Computed values

1. orthorhombic Ag₂MgZn₃ in Cmcm, no. 63: LDA cell volume 356.1 Å³, number of atoms in the cell 24
2. TiTaNbC3 in P4mm: PBEsol unit cell volume (Z = 2) 127.9 Å³, volume per atom 10.66 Å³
3. monoclinic AgCr₃O₈ in C2/m, no. 12: r2SCAN+U unit cell volume (24 atoms) 319.7 Å³
4. tetragonal La₂NiPtC in P4/mmm, no. 123: r2SCAN cell volume V 102.0 Å³, number of atoms in the cell 5
5. cubic HgSnBi₂ in Pm-3m, no. 221: PET-OMat-S (machine-learned potential) unit cell volume 473.8 Å³, number of formula units Z 4
6. orthorhombic Nb₅Mo in Cmmm, no. 65: r2SCAN cell volume 210.6 Å³, number of atoms in the cell 12, volume per atom 17.55 Å³
7. Ti2RhPt in C2/m: r2SCAN volume of the unit cell 241.1 Å³, number of formula units Z 4
8. chalcopyrite CuAlSe2 in I-42d: HSEsol unit cell volume 340.2 Å³, number of formula units Z 4
9. orthorhombic titanium(III) oxychloride (TiOCl) in Pmmn, no. 59: r2SCAN+D3(BJ) volume of the conventional unit cell 96.14 Å³, number of formula units Z 2
10. MoSi2-type Hf2Cu in I4/mmm: optB86b-vdW volume of the unit cell (Z = 2) 110.1 Å³
11. rhombohedral silicon carbide (SiC) in R-3m, no. 166: PBE volume of the conventional unit cell (hexagonal axes, Z = 6) 133.5 Å³, volume per atom 11.13 Å³
12. monoclinic lanthanum oxysulfate (La₂O₂(SO₄)) in C2/c, no. 15: AM05 volume of the conventional unit cell (Z = 4) 489.6 Å³
13. CN in Pnnm: PBEsol cell volume 49.09 Å³, number of atoms in the cell 8, volume per atom 6.136 Å³
14. monoclinic Ca₃Pt₄Ga₂ in C2/m, no. 12: r2SCAN volume of the conventional unit cell (18 atoms) 377.3 Å³
15. hexagonal Mn₃Ir in P6₃/mmc, no. 194: PBE cell volume (8 atoms) 93.42 Å³, volume per atom 11.68 Å³
16. orthorhombic BiN₂F₅ in Immm, no. 71: rev-vdW-DF2 volume of the unit cell 285.8 Å³, number of formula units Z 2
17. monoclinic LiMnN in P2₁/c, no. 14: r2SCAN conventional cell volume 123.0 Å³, number of formula units Z 4
18. orthorhombic Er₂Rh₃Ga₅ in Ibam, no. 72: r2SCAN unit cell volume 694.8 Å³, number of formula units Z 4
19. rhombohedral Hg₂SeTe in R-3m, no. 166: PET-OMat-S (machine-learned potential) unit cell volume (hexagonal axes) 321.8 Å³, number of formula units Z 3
20. orthorhombic TiTaGe₂ in Amm2, no. 38: LDA unit cell volume (Z = 2) 127.0 Å³
21. tetragonal Ac₂NiMnO₆ in P4/mmm, no. 123: r2SCAN+U unit cell volume (10 atoms) 121.5 Å³
22. Cu6In3ScGa2O12 in P-31m: MACE-MPA-0 (machine-learned potential) conventional cell volume 316.4 Å³, number of atoms in the cell 24
23. D019 Ni₃In: HSEsol (remark: doubtful) volume of the unit cell 100.9 Å³, number of atoms in the cell 8
24. breithauptite (nickel antimonide) in P6₃/mmc, no. 194: PBE cell volume (4 atoms) 70.42 Å³
25. orthorhombic Co₃Si₄ in Pnma, no. 62: r2SCAN unit cell volume 333.2 Å³, number of formula units Z 4
26. TiRuCu in I4mm: PBEsol cell volume 81.34 Å³, number of atoms in the cell 6, volume per atom 13.56 Å³
27. cubic Nb₆PtGa in Pm-3, no. 200: r2SCAN+SOC volume of the unit cell 138.0 Å³, number of formula units Z 1, volume per atom 17.25 Å³
28. tetragonal HfV₂N in P4/nmm, no. 129: r2SCAN conventional cell volume 101.9 Å³, number of formula units Z 2
29. scheelite-type calcium selenate: r2SCAN cell volume (24 atoms) 297.1 Å³, volume per atom 12.38 Å³
30. rhombohedral SrNi₂Si in R-3m, no. 166: r2SCAN+rVV10 unit cell volume (hexagonal axes, 12 atoms) 216.8 Å³
31. TiW2 in P-3m1: EAM (force field) unit cell volume 49.92 Å³, number of atoms in the cell 3
32. tetragonal KAuSe₂ in P4/mbm, no. 127: PET-OMat-S (machine-learned potential) unit cell volume (Z = 2) 233.4 Å³